First-principles data

[DFT (LDA)] Ti4ZrTe4 (I4/m, No. 87): total magnetic moment = 0.00 μB/formula unit
[DFT (r2SCAN)] Gd2O2Te (gadolinium oxytelluride) (I4/mmm, No. 139) (remark: other calculations of this phase find no net moment): total spin moment = 14.0 μB/formula unit
[DFT (LDA)] NiFe2 (Fm-3m, No. 225) (remark: another spin order may be lower): magnetic moment = 6.17 μB/formula unit
[DFT (PBEsol)] MgBa4 (I4/mmm, No. 139): magnetic moment per formula unit = 0.00 μB
[DFT (r2SCAN)] CuFrF3 (Pbcn, No. 60) (remark: the magnetic order is undecided): magnetic moment = 1.0 μB/formula unit
[DFT (r2SCAN)] Ti3N7 (I4/mmm, No. 139): net moment = 0.00 μB per formula unit
[DFT (r2SCAN)] Co2Ba7O10 (I4/mmm, No. 139): magnetic moment = 0.00 μB per formula unit
[DFT (PBE)] PtGe2 (Pnnm): net magnetic moment = 0.00 μB/formula unit
[DFT (PBEsol)] L10 iron platinum: net moment per formula unit = 3.21 μB
[hybrid DFT (HSE06)] NaOsF6 (R-3) (remark: other calculations of this phase find no net moment): magnetic moment per formula unit = 3.00 μB
[r²SCAN0] Sn8Ge7WF48 (Fmmm) (remark: the magnetic order is undecided): total spin moment = 2.00 μB/formula unit
[DFT (r2SCAN)] Ni3Sc (R-3m, No. 166): magnetic moment = 0.67 μB/formula unit